Calculated properties

Within r2SCAN+U, Cr<sub>2</sub>O<sub>8</sub>Sr<sub>3</sub> in #5 is found to have a shear modulus of 37.7 GPa, a Young's modulus of 99.2 GPa, a Poisson ratio of 0.31, a density of 4.57 g/cm³, a hydrostatic bulk modulus of 86.2 GPa and a universal anisotropy index of 0.37.

The Mössbauer signal from 57Fe nuclei in C<sub>14</sub>H<sub>20</sub>BClFeOSn in #2 was studied in r2SCAN+rVV10, where its isomer shift against α-iron (Fe) equals 0.41 mm/s, its quadrupole splitting (Fe) equals 1.82 mm/s, its field gradient Vzz (Fe) equals 10.9 ×10²¹ V/m² and its field gradient's asymmetry (Fe) equals 0.14.

AlCaIr<sub>2</sub>La in #44 was studied in DFT (r2SCAN), where its resistivity times mean free path along worst axis equals 33.5 ×10⁻¹⁶ Ω m².

Within DFT (r2SCAN), AsP<sub>5</sub>Ru<sub>6</sub>Ti<sub>6</sub> in #189 is found to have an energy of formation of -1.0 eV/atom.

Within hybrid DFT (HSE06), Al<sub>3</sub>CuNiRu in #99 is found to have a lowest optical phonon at the zone centre (negative if imaginary) of 121.0 cm⁻¹.

sodium alanate in #88 was studied in DFT (r2SCAN), where its rms displacement along one axis at 298 K (Na) equals 0.155 Å, its rms displacement along one axis at 298 K (Al) equals 0.126 Å and its rms displacement along one axis at 298 K (H) equals 0.186 Å.

Within r2SCAN+rVV10 with HSE06 band edges, Fe on the Zn site in Cd<sub>2</sub>SSe<sub>2</sub>Zn in #36 is found to have a transition level above valence band (+1/0) of 0.93 eV and a transition level below conduction band (+1/0) of 1.09 eV.

B<sub>3</sub>CNi<sub>8</sub> in #89 (ε<sub>biax</sub> = +2.4% in the (110) plane, all other strains zero) was studied in hybrid DFT (HSE06), where its theoretical band gap equals 0.0 eV.